compound  space group  theory  remark  result
Si4TaW  Cmmm  DFT-PBEsol  -  unit cell volume (12 atoms) 166.2 Å³
GeS2Se2W  P-3m1  DFT (LDA)  -  unit cell volume (6 atoms) 112.9 Å³; volume per atom 18.82 Å³
ZrFe4Si2  P42/mnm  DFT-r2SCAN  doubtful  unit cell volume 186.6 Å³; number of formula units Z 2
BeIr2O12Sr4Zn  P-1  DFT-r2SCAN  -  unit cell volume 235.8 Å³; number of atoms in the cell 20